Simulation summary

GaY3O6 (Cmc2_1, No. 36) by a search for surface states (r2SCAN) → calculated extension of empty surface states into the gap from the conduction band edge 0.37 eV, calculated energy by which filled surface states extend into the bandgap 0.03 eV, calculated combined extension of occupied and unoccupied surface states into the gap 0.40 eV
LaCO (C2/m, No. 12) by a search for surface states (r2SCAN) (remark: may differ on a face or cut of like energy) → calculated extension of empty surface states into the gap from the conduction band edge 0.05 eV, calculated energy by which filled surface states extend into the bandgap 0.13 eV, calculated combined extension of occupied and unoccupied surface states into the gap 0.18 eV
RaGe2O5 (Cmce, No. 64) by a search for surface states (r2SCAN) → calculated extension of empty surface states into the gap from the conduction band edge 0.00 eV, calculated energy by which filled surface states extend into the bandgap 0.03 eV, calculated combined extension of occupied and unoccupied surface states into the gap 0.03 eV
ordered Mg0.125Zn0.875O (P3m1, No. 156) by a search for surface states (r2SCAN) (remark: may differ on a face or cut of like energy) → calculated extension of empty surface states into the gap from the conduction band edge 0.00 eV, calculated energy by which filled surface states extend into the bandgap 0.39 eV, calculated combined extension of occupied and unoccupied surface states into the gap 0.39 eV